First-principles data

Mg2Ni3Si (R-3m), (0001) surface, slab: large
functional: RPBE
adsorption energy of atomic sulfur at the GGA-RPBE level: -2.13 eV